Computed values

Compound, Symmetry, Functional, Remark, Result
trigonal platinum disulfide, P-3m1, PET-MAD-S 1.6+D3(BJ) (machine-learned potential), doubtful: it relaxed to a cell whose proportions differ from the given one's by over 8%, cell volume 55.57 Å³; number of formula units Z 1; volume per atom 18.52 Å³
trigonal Al2BN2Sb, P3m1, rev-vdW-DF2, -, cell volume 160.8 Å³; number of atoms in the cell 12
orthorhombic Pb5SSe2Te2, Imm2, PET-MAD-S 1.6 (machine-learned potential), -, cell volume (20 atoms) 625.4 Å³; volume per atom 31.27 Å³
cubic bismuth trifluoride, Fm-3m, PBE, -, cell volume 193.8 Å³; number of formula units Z 4